r²SCAN+U gives V2WO6 (P42/mnm) a highest phonon frequency of 843 cm-1, a mean phonon frequency of 381 cm-1, a Debye temperature of the mean phonon frequency of 730 K, a widest phonon gap of 71 cm-1, a zero point energy of 70.8 meV/atom and an isochoric specific heat at 298 K of 0.439 J/(g K).
r2SCAN meta-GGA predicts that DyCo(CN)6 (P63/mmc) has a highest phonon frequency of 2265 cm-1, a mean phonon frequency of 589 cm-1, a Debye temperature of the mean phonon frequency of 1131 K, a widest phonon gap of 1602 cm-1, a zero point energy of 109.6 meV/atom and an isochoric specific heat at 298 K of 0.633 J/(g K).
r2SCAN meta-GGA gives B<sub>3</sub>Ca<sub>4</sub>DyO<sub>10</sub> (Cm) a highest phonon frequency of 1369 cm-1, a highest longitudinal phonon frequency at gamma of 1365 cm-1, a mean phonon frequency of 465 cm-1, a Debye temperature of the mean phonon frequency of 891 K, a widest phonon gap of 280 cm-1 and a zero point energy of 86.4 meV/atom.
r2SCAN meta-GGA gives Cu<sub>3</sub>O<sub>11</sub>V<sub>2</sub> (C2/m) (remark: has imaginary modes; may be too low, without LO-TO splitting) a highest phonon frequency of 1591 cm-1.
r²SCAN+rVV10 gives BrLaO<sub>7</sub>Pb<sub>6</sub> (Cmcm) a highest phonon frequency of 571 cm-1, a highest longitudinal phonon frequency at gamma of 560 cm-1, a mean phonon frequency of 212 cm-1, a Debye temperature of the mean phonon frequency of 406 K, a widest phonon gap of 10 cm-1 and a zero point energy of 39.3 meV/atom.
r²SCAN+U predicts that MgNiO<sub>9</sub>Ti<sub>3</sub>Zn (P3) has a highest phonon frequency of 771 cm-1, a mean phonon frequency of 382 cm-1, a Debye temperature of the mean phonon frequency of 733 K, a widest phonon gap of 0 cm-1, a zero point energy of 71.0 meV/atom and an isochoric specific heat at 298 K of 0.640 J/(g K).
r2SCAN meta-GGA gives Ba3Mo2O9 (R-3c) a highest phonon frequency of 845 cm-1, a mean phonon frequency of 319 cm-1, a Debye temperature of the mean phonon frequency of 612 K, a widest phonon gap of 110 cm-1, a zero point energy of 59.3 meV/atom and an isochoric specific heat at 298 K of 0.370 J/(g K).
r2SCAN meta-GGA gives Hf<sub>4</sub>AlC<sub>3</sub> (hafnium aluminum carbide) (P6<sub>3</sub>/mmc) a highest phonon frequency of 684 cm-1, a mean phonon frequency of 319 cm-1, a Debye temperature of the mean phonon frequency of 613 K, a widest phonon gap of 125 cm-1, a zero point energy of 59.4 meV/atom and an isochoric specific heat at 298 K of 0.204 J/(g K).